B19 MoPt by DFT (PBEsol) -> Fermi-surface average of vF 3.778 10⁵ m/s, Voigt–Reuss–Hill shear modulus 157.3 GPa, modulus of elasticity (Hill average) 403.1 GPa, Poisson's ratio (Hill) 0.281, longitudinal sound speed in the polycrystalline material 5.639 km s⁻¹, speed of sound (shear waves, polycrystal) 3.112 km s⁻¹